Crystal & Symmetry & Theory & Result \\
\hline
K2BrI & P4/mmm, no. 123 & WC & conventional cell volume 138.3 Å³; number of atoms in the cell 4 \\
Pb2Sn3S8 & C2/m, no. 12 & r2SCAN+rVV10 & unit cell volume 661.7 Å³; number of formula units Z 2 \\
Al3As2Sb & P3m1, no. 156 & r2SCAN+D3(BJ) & unit cell volume 148.0 Å³; number of atoms in the cell 6 \\
SrCeEuYBi2Au2O12 & P1, no. 1 & r2SCAN meta-GGA & volume of the conventional unit cell 294.0 Å³; number of atoms in the cell 20 \\